DFT results

Y7Ga2Te2 (Imm2), Ga migration by the vacancy mechanism, path: the easiest / r2SCAN on a learned potential's paths / migration barrier: 2.96 eV
ordered In0.25Al0.75N (Cm), Al diffusing interstitially, ion charge: 3, path: the easiest / HSE06 on a learned potential's paths / migration barrier: 1.21 eV
cuprite Cu2O (Pn-3m), Ti diffusing interstitially, q = +2 / r²SCAN (remark: At the lowest form or the saddle a carrier is only weakly bound, and spreads over much of the supercell; The lowest form's or the saddle's largest moves, in the smaller cell and then in HSE06, add up to over 0.8 Å, so HSE06's value is less sure; At the highest saddle the closed shell isn't the lowest electronic state) / migration energy (Em) for three-dimensional transport: 0.69 eV
CaF2 (Fm-3m), Co migration by the interstitial mechanism, fluorite-type, charge +1, unpaired electrons: 2 / HSE06 / migration energy (Em) for three-dimensional transport: 1.81 eV
wurtzite ZnO, F diffusing interstitially, q = -1 / RPA+ on r2SCAN's orbitals (remark: this method missed its lab check) / hopping barrier within the (0 0 1) plane: 0.86 eV
K2S3 (Cmc21), K vacancy hopping, ion charge: 1, path: the easiest / r2SCAN+rVV10 on a learned potential's paths / migration barrier: 0.31 eV
WS2 (P63/mmc), Co migration by the interstitial mechanism, bulk 2H, charge +1, unpaired electrons: 2 / r²SCAN / barrier to migration along the (0 0 1) plane: 0.54 eV
CaGaGe (P63/mmc), Ca diffusing interstitially, path: the easiest / r2SCAN on a learned potential's paths / migration barrier: 0.81 eV
ZrSiO4 (I41/amd), Sn migration by the interstitial mechanism, zircon-type, charge 0 / r²SCAN / [0 0 1] migration barrier: 0.43 eV / 3D migration energy Em (upper bound): 1.86 eV
OI-HfO2, O vacancy hopping, ion charge: -2, path: the easiest / HSE06 on a learned potential's paths / migration barrier: 0.54 eV
Ga2O3, Cl migration by the interstitial mechanism, β-phase, charge -1 / HSE06 (remark: this method missed its lab check) / [0 1 0] migration barrier: 0.23 eV
monoclinic ZrO2 (P21/c), diffusion of O-site Cl via O vacancies, q = +1 / r²SCAN (remark: At the highest saddle the closed shell isn't the lowest electronic state) / barrier to migration along the (1 0 0) plane: 2.49 eV / 3D migration energy Em (upper bound): 2.84 eV
HfZrO4 (Pc), Ga migration by the interstitial mechanism, ordered ferroelectric, charge +1 / HSE06 / [1 0 0] migration barrier: 1.61 eV
bixbyite In2O3, W diffusing interstitially, q = +4 / RPA+ on HSE06's orbitals (remark: In r2SCAN a form with the displaced host atom further from the guest, or the host further rearranged, lies up to 1.2 eV below the lowest compact form; If the spin changes on the way, to 2 unpaired electrons, the barrier in r2SCAN could be as low as 1.58 eV; If the spin changes on the way, to 2 unpaired electrons, the barrier in HSE06 could be as low as 1.50 eV; this method missed its lab check) / migration energy barrier for 3D percolation: 1.96 eV
orthorhombic YF3 (Pnma), Al diffusing interstitially, q = +3 / r²SCAN / [0 1 0] migration barrier: 2.19 eV / 3D migration energy Em (upper bound): 2.50 eV
Cd2OS (I-42d), O migration by the interstitial mechanism, path: the easiest / r2SCAN on a learned potential's paths / migration barrier: 1.36 eV